Calculated properties

With r²SCAN, we obtain for orthorhombic BaCu2CrS4 (space group I222) an energy above the convex hull of 123 meV per atom, a cohesion energy of 4.11 eV per atom and a crystal density of 4.09 g/cm³. Calculations on triclinic Rb2TiSeS2 (space group P-1) with r²SCAN+rVV10 yield an energy above the convex hull of 41 meV per atom, a cohesion energy of 4.12 eV per atom and a crystal density of 3.12 g/cm³. With r²SCAN, we obtain for tetragonal Cs3SrAg2(SCN)7 (space group I-42m) an energy above the convex hull of 138 meV per atom, a cohesion energy of 4.69 eV per atom and a crystal density of 2.96 g/cm³. Calculations on cubic rubidium hexabromotellurate with r²SCAN+rVV10 yield an energy above the convex hull of 0.0 meV per atom, a cohesion energy of 2.64 eV per atom, a crystal density of 4.22 g/cm³ and a formation energy with SOC of -1.179 eV per atom. Calculations on Li5Ni3Sn2O10 (space group P-1) with r²SCAN+U yield an energy above the convex hull of 20 meV per atom, a crystal density of 5.35 g/cm³ and a formation energy with SOC of -1.808 eV per atom. Calculations on MgGa2Br8 (space group C2/m) with r²SCAN+rVV10 yield an energy above the convex hull of 7 meV per atom, a cohesion energy of 2.93 eV per atom and a crystal density of 3.96 g/cm³. Calculations on Lu3Co11B4 (space group P6/mmm) with r²SCAN yield an energy above the convex hull of 31 meV per atom, a cohesion energy of 5.30 eV per atom and a crystal density of 9.78 g/cm³. With r²SCAN+rVV10, we obtain for orthorhombic SrCaZnSbAs (space group Cmc21) an energy above the convex hull of 21 meV per atom, a cohesion energy of 3.42 eV per atom, a crystal density of 4.74 g/cm³ and a formation energy with SOC of -1.080 eV per atom.